Computed values

r²SCAN with HSE06's shift predicts that a-Zr–Ba–O (29.3 at.% Zr, 6 at.% Ba and 64.7 at.% O) (remark: a learned potential made the glass) has a computed Eg (Tauc) of 5.172 eV and a refractive index at 633 nm of 2.083.

r²SCAN with HSE06's shift predicts that a-GeTeSe (atomic ratio Ge:Te:Se = 49:33:18) (remark: a learned potential made the glass; this method failed a lab check: Tauc gap, between like materials) has a computed Eg (Tauc) of 0.487 eV.

r²SCAN with HSE06's shift gives a-GeTeSe (atomic ratio Ge:Te:Se = 22:63:15) (remark: a learned potential made the glass; this method failed a lab check: Tauc gap, between like materials) a computed Eg (Tauc) of 0.763 eV.

r²SCAN with HSE06's shift predicts that amorphous Ge36As13Te51 (remark: a learned potential made the glass; this method failed a lab check: Tauc gap, between like materials) has a computed Eg (Tauc) of 0.511 eV.

r²SCAN with HSE06's shift gives amorphous Si59Sr34B7 oxynitride with 14% N (remark: a learned potential made the glass) a computed Eg (Tauc) of 5.560 eV and a refractive index at 633 nm of 1.666.

r²SCAN with HSE06's shift predicts that a-Hf–Sr–Si–O–N (29.2 at.% Hf, 4 at.% Sr, 3.3 at.% Si, 52.7 at.% O and 10.8 at.% N) (remark: a learned potential made the glass) has a computed Eg (Tauc) of 4.182 eV and a refractive index at 633 nm of 2.094.

r²SCAN with HSE06's shift predicts that a-Si–Mg–Zr–O (20.8 at.% Si, 13.2 at.% Mg, 3.8 at.% Zr and 62.3 at.% O) (remark: a learned potential made the glass) has a computed Eg (Tauc) of 5.711 eV and a refractive index at 633 nm of 1.636.

r²SCAN with HSE06's shift predicts that a-GaGeSe (atomic ratio Ga:Ge:Se = 12:24:64) (remark: a learned potential made the glass; this method failed a lab check: Tauc gap, between like materials) has a computed Eg (Tauc) of 1.440 eV.

r²SCAN with HSE06's shift gives amorphous Zr72Hf28 oxynitride with 16% N (remark: a learned potential made the glass) a computed Eg (Tauc) of 3.904 eV and a refractive index at 633 nm of 2.288.

r²SCAN with HSE06's shift predicts that a-Hf–Al–Mg–O (24.1 at.% Hf, 8.3 at.% Al, 3.6 at.% Mg and 64.1 at.% O) (remark: a learned potential made the glass) has a computed Eg (Tauc) of 5.645 eV and a refractive index at 633 nm of 1.986.

r²SCAN with HSE06's shift gives a-In–Sn–Ga–O (22.4 at.% In, 13.1 at.% Sn, 1.9 at.% Ga and 62.6 at.% O) (remark: a learned potential made the glass) a computed Eg (Tauc) of 2.138 eV and a refractive index at 633 nm of 2.103.

r²SCAN with HSE06's shift predicts that a-Hf–Al–La–O (16.8 at.% Hf, 12.5 at.% Al, 7.3 at.% La and 63.4 at.% O) (remark: a learned potential made the glass) has a computed Eg (Tauc) of 5.691 eV and a refractive index at 633 nm of 1.978.